[HSE06, as a correction to r2SCAN+rVV10] Rb₂K₄Mg₃Si₃Te₆Se₆ (space group Cmm2), (1 0 0) facet: surface IP_HSE06 = 3.42 eV, EA (HSE06, most stable surface) = 0.84 eV
[HSE06, as a correction to r2SCAN+rVV10] V₂W₈Mo₂O₃₅ (space group P1̄), (0 0 1) facet: surface IP_HSE06 = 9.32 eV, surface HSE06 electron affinity = 6.96 eV
[HSE06, as a correction to r2SCAN+rVV10] Na4SeS (space group P4/mmm), (101) surface: surface IP_HSE06 = 4.47 eV, EA (HSE06, most stable surface) = 1.04 eV
[HSE06, as a correction to r2SCAN+rVV10] CuMgInTe₃ (space group Cm), (0 1 0) facet: surface IP_HSE06 = 5.32 eV, surface HSE06 electron affinity = 3.90 eV
[HSE06, as a correction to r2SCAN+rVV10] chalcopyrite CuGaTe₂, (1 1 0) facet: surface IP_HSE06 = 5.14 eV, EA (HSE06, most stable surface) = 3.76 eV
[HSE06, as a correction to r2SCAN+rVV10] ZnIn₂GeN₄ (space group Pmn2₁), (1 0 0) facet (remark: from the mean of two faces 1.2 eV apart): surface IP_HSE06 = 6.15 eV, surface HSE06 electron affinity = 4.40 eV
[HSE06, as a correction to r2SCAN+rVV10] Pd₄Te₃Br₄ (space group P1̄), (0 1 1) facet: surface IP_HSE06 = 6.52 eV, surface HSE06 electron affinity = 5.18 eV
[HSE06, as a correction to r2SCAN+rVV10] Rb₄TlSbCl₁₂ (space group P4/mmm), (1 0 1) facet: surface IP_HSE06 = 6.98 eV, surface HSE06 electron affinity = 5.18 eV
[HSE06, as a correction to r2SCAN+rVV10] CuGa₃As₂Te₂ (space group P4̄m2), (0 0 1) facet: surface IP_HSE06 = 4.78 eV, surface HSE06 electron affinity = 3.70 eV
[HSE06, as a correction to r2SCAN] CaAlTaO₅ (space group P2₁/c), (1 1 0) facet, against: SiC (remark: about 0.8 eV more on a face of like energy): surface IP_HSE06 = 7.73 eV, surface HSE06 electron affinity = 2.15 eV